DFT results

Ag in Fm-3m / DFT (PBE) / unit cell volume (4 atoms) 71.18 Å³ / volume per atom 17.80 Å³
Ni4GeVO8 in I-4m2 / r2SCAN+U / volume of the unit cell 282.0 Å³ / number of atoms in the cell 28
HgGaAlTe4 in I-4 / r2SCAN+rVV10 / volume of the unit cell 448.6 Å³ / number of formula units Z 2
Pb2UP2O10 in C2/m / hybrid DFT (HSE06) (remark: doubtful: it relaxed to a cell whose proportions differ from the given one's by over 8%) / cell volume V 517.6 Å³ / number of atoms in the cell 30